DFT results

crystal & symmetry & functional & result \\
\hline
minrecordite CaZnC2O6 & - & the study of doping limits (r²SCAN, against HSE06's band edges) & n-type doping limit (E_CBM − EF) 2.02 eV \\
CaB2O4 & P6_3, hexagonal & r2SCAN & ⟨q_Bader⟩(Ca) 1.63 e; ⟨q_Bader⟩(B) 2.44 e; ⟨q_Bader⟩(O) -1.63 e \\